Computed values

When CrLi<sub>3</sub>F<sub>6</sub> [R3, #146] is calculated with harmonic phonons (r²SCAN+U, with PBEsol+U's Born charges), the ratio of upper to lower edge of the lowest phonon band gap (r2SCAN+U, 1 if no gap) is 1, the zero-point energy (r2SCAN+U) is 60.6 meV/atom, the vibrational contribution to the entropy at T = 298 K from r2SCAN with a Hubbard U correction is 192 J/(mol K) and the harmonic lattice specific heat at T = 298 K at the r²SCAN+U level is 200 J/(mol K).

We ran r²SCAN, harmonic on TaRhGe [Pnma] (element: Ge) and found that its upper-to-lower edge frequency ratio of the lowest phonon band gap (r2SCAN, 1 if no gap) is 1.08, its zero-point energy E<sub>ZP</sub> from r2SCAN phonons is 32.4 meV/atom, its vib. entropy (298 K, r2SCAN) is 97.8 J/(mol K), its centroid of the Ge-projected phonon DOS calculated with r2SCAN is 227 cm-1, its germanium mean force constant ⟨F⟩ calculated with r2SCAN is 241 N/m and its 1D u<sub>rms</sub>(Ge) at 0 K (r2SCAN) is 0.035 Å.

We ran PBEsol, harmonic on Li4NpO5 [I4/m] and found that its PBEsol vibrational entropy S<sub>vib</sub> at 298 K is 190 J/(mol K), its lowest phonon frequency at cell-doubling q-points (PBEsol, negative if imaginary) is 75 cm-1, its PBEsol maximum zone-center phonon frequency without the nonanalytic term is 695 cm-1, its ⟨ω<sub>ph</sub>⟩ from PBEsol is 336 cm-1, its PBEsol zero-point energy is 62.5 meV/atom and its PBEsol first phonon gap edge ratio (upper/lower, 1 if gapless) is 1.05.

We ran PBEsol, harmonic, at constant volume on cesium hexabromobismuthate(III) (Cs<sub>3</sub>BiBr<sub>6</sub>) [P4<sub>2</sub>/m, #84] and found that its isochoric heat capacity at T = 298 K from harmonic lattice dynamics (DFT-PBEsol) is 246 J/(mol K).

We ran PET-MAD, by thermodynamic integration on AlAuLa [Imm2, #44] and found that its m.p. (universal ML force field) is 1473 K, its uMLIP-predicted latent heat of melting is 71.7 kJ/mol and its relative volume change upon melting from a universal machine-learning interatomic potential is 3.3 %.

When CuNaSe [P4/nmm, #129] (element: Cu) is calculated with PBEsol, harmonic, the PBEsol first phonon gap edge ratio (upper/lower, 1 if gapless) is 1, the PBEsol zero-point energy is 23.7 meV/atom, the PBEsol vibrational entropy S<sub>vib</sub> at 298 K is 120.6 J/(mol K), the isochoric heat capacity at T = 298 K from harmonic lattice dynamics (DFT-PBEsol) is 72.3 J/(mol K), the Cu-projected mean phonon frequency from PBEsol is 91 cm-1 and the Cu RMS thermal displacement per Cartesian direction at 298 K from PBEsol is 0.161 Å.

When NiScSi<sub>3</sub> [Cmmm, #65] (element: Ni) is calculated with r²SCAN, harmonic, the upper-to-lower edge frequency ratio of the lowest phonon band gap (r2SCAN, 1 if no gap) is 1.03, the zero-point energy E<sub>ZP</sub> from r2SCAN phonons is 50.1 meV/atom, the vib. entropy (298 K, r2SCAN) is 114.5 J/(mol K), the centroid of the Ni-projected phonon DOS calculated with r2SCAN is 237 cm-1, the nickel mean force constant ⟨F⟩ calculated with r2SCAN is 236 N/m and the 1D u<sub>rms</sub>(Ni) at 0 K (r2SCAN) is 0.0385 Å.

When KNa3O2 [Pn-3m] is calculated with PBEsol, harmonic, the PBEsol first phonon gap edge ratio (upper/lower, 1 if gapless) is 1.18, the PBEsol zero-point energy is 36.5 meV/atom, the PBEsol vibrational entropy S<sub>vib</sub> at 298 K is 182.4 J/(mol K) and the isochoric heat capacity at T = 298 K from harmonic lattice dynamics (DFT-PBEsol) is 137.4 J/(mol K).